According to DFT-PBEsol, YScAl6 (No. 187) has a heat of formation of -0.42 eV/atom.
At the PET-OMAD-S (machine-learned potential) level, Ag2Sc2Te3Se (Pc) shows a heat of formation of -0.67 eV/atom.
According to MS-PBEl, Hf2RuRh (P4/mmm) (3 + 3 superlattice) (remark: doubtful: it includes the strain energy of another functional's geometry) has a heat of formation of -0.86 eV/atom.
At the DFT-r2SCAN level, CdAs2 (No. 98) shows a heat of formation of -0.15 eV/atom. Experiment gives CdAs2 (I4122) a formation enthalpy of -17.5 kJ/mol (tetragonal, 298 K).
According to r2SCAN+rVV10, Ti3PtS3Se5 (No. 156) has a heat of formation of -1.17 eV/atom.
At the DFT-r2SCAN level, TmRh3C (No. 221) shows a heat of formation of -0.62 eV/atom.
At the r2SCAN+rVV10 level, Rb2PdI2Cl4 (No. 139) shows a heat of formation of -1.30 eV/atom.
According to revPBE+D3, NaCl-type LaS has a heat of formation of -2.29 eV/atom. In the lab, it shows a formation enthalpy of -456 kJ/mol (298 K).
According to DFT-r2SCAN, Bi4ZnSi3O13 (P63) has a heat of formation of -2.07 eV/atom.
According to DFT-HSE06, LiLuTe2 (No. 166) has a heat of formation of -1.46 eV/atom.
According to DFT-r2SCAN, NiCuSn2 (No. 164) has a heat of formation of -0.11 eV/atom.
At the DFT-PBEsol level, Hf2VNbN4 (P3m1) shows a heat of formation of -1.47 eV/atom.
At the DFT (LDA) level, Mg2Ag6B (No. 225) shows a heat of formation of 0.05 eV/atom.
According to DFT-r2SCAN, AgPtO2 (No. 10) has a heat of formation of -0.46 eV/atom.
At the r2SCAN+rVV10 level, Ba2Al2Bi3 (No. 12) shows a heat of formation of -0.60 eV/atom.
According to TM, La3Y3Zn3AlSn2 (No. 44) (remark: doubtful: it includes the strain energy of another functional's geometry) has a heat of formation of -0.50 eV/atom.
According to DFT-PBEsol, ScBeB (No. 194) has a heat of formation of -0.39 eV/atom.
According to DFT-r2SCAN, NaLi2VS4 (No. 121) has a heat of formation of -1.24 eV/atom.
According to AM05, TiTaRu4Al2 (P4/mmm) has a heat of formation of -0.73 eV/atom.
At the DFT-r2SCAN level, Pd5AuIn4 (No. 123) shows a heat of formation of -0.51 eV/atom.
According to PET-MAD-S 1.6 (machine-learned potential), W2NbSb (P42/mmc) has a heat of formation of 0.15 eV/atom.
At the DFT-r2SCAN level, CaSc4Se5 (C2/m) shows a heat of formation of -1.89 eV/atom.
According to r2SCAN+rVV10, BaMg2MnTe4 (No. 63) has a heat of formation of -1.11 eV/atom.
According to r2SCAN+rVV10, TlYS2 (No. 166) has a heat of formation of -1.74 eV/atom.